When Na6Ca3Ge3Se2Br16 (P1) (close pair) is calculated with BEEF-vdW (remark: doubtful: it includes the strain energy of another functional's geometry), the E(pair) − E(isolated defects) is -1.151 eV.
When Ta9VMo6 (P4mm) (middle pair) is calculated with MS-PBEl (remark: doubtful: it includes the strain energy of another functional's geometry), the E(pair) − E(isolated defects) is -0.019 eV.
We ran WC on Mg9La16Y2 (Cm) (far pair) (remark: doubtful: it includes the strain energy of another functional's geometry) and found that its E(pair) − E(isolated defects) is -0.009 eV.
When SrMo15 (R-3m) (close pair) is calculated with r²SCAN (remark: doubtful), the E(pair) − E(isolated defects) is -0.716 eV.